Simulation summary

MnVO3 (P-1) by r2SCAN+U => surface V_O formation energy 4.68 eV
La3 S3 Se1 Te2 Tl3 (#8) by r²SCAN => cell volume per atom 32.9 Å³/atom
GaAl3P3As (P3m1) by GFN1-xTB (tight binding) => Hill-averaged shear modulus GH 35.29 GPa, Young's modulus (Voigt–Reuss–Hill average) 90.41 GPa, C11 121.8 GPa, C12 50.14 GPa, C13 33.97 GPa, C33 139.9 GPa
Sn2ZrTiS4Se4 (C2/m) by rVV10 => frequency of the lowest Γ-point optical mode (negative values denote imaginary frequencies) -33.76 1/cm
Na2SeS (P-6m2) by r²SCAN => ΔE_hull 6 meV atom⁻¹, cohesive energy (E_coh) 2.90 eV atom⁻¹, theoretical density 2.76 g/cm^3
Bi4 Ge1 S7 (#8) by r2SCAN+rVV10 => ΔE_hull 49 meV atom⁻¹, cohesive energy (E_coh) 3.36 eV atom⁻¹, theoretical density 6.36 g/cm^3, formation energy with SOC -0.273 eV atom⁻¹
Co2FePb (Fm-3m) by PBEsol+SOC => net magnetization 1.42 μ_B/atom
antimony sulfide (#2), Sn-on-Sb substitution (SnSb), Wyckoff position 2i (0.39, 0.37, 0.83) by r2SCAN+rVV10 with HSE06 band edges => (+/0) CTL above the VBM 0.87 eV, (+/0) CTL below the CBM 1.57 eV, (0/-) CTL above the VBM 0.91 eV, (0/-) CTL below the CBM 1.53 eV
GaNpSn2Br8 (P2/m) by r2SCAN+rVV10 => VB1–VB2 splitting in the spin channel of the VBM 0.00 eV
Al5 Ca5 In1 (#187) by r²SCAN => cell volume per atom 25.5 Å³/atom
SrZrO3 (Pnma) by r²SCAN => phonon thermal conductivity κph in the direction where it is highest, from the Boltzmann equation with r2SCAN at 300 K 3.90 W/m·K
Ga1 Pd2 Sr2 (#43) by r²SCAN => unscreened plasma energy of the conduction electrons 2.39 eV, smallest principal Drude plasma energy ħω_p 1.92 eV, lowest plasmon excitation energy 7.31 eV, −ε′/ε″ (633 nm) 0.57, total solar absorptance of an opaque surface 41 %, luminous transmittance T_lum for a 10 nm thin film 41 %
B2 La5 N4 O2 (#2) by HSE12s => density of states within about 0.4 eV of the Fermi energy 0.203 states/eV per atom
ordered In0.5Ga0.5S0.5Se0.5 (#8), two-dimensional (2D) nanosheet, 2 ML by PET-OMat-S+D3(BJ) (machine-learned potential) => energy of cleavage 0.42 J/m2
Mg2Hg3ZnS6 (P3m1) by GGA-PBEsol => formation energy -0.67 eV atom⁻¹
Ba2RuNbO6 (Fm-3m) by r²SCAN => interband contribution to ε2 at 3 eV 10, interband contribution to ε2 at 5 eV 5.5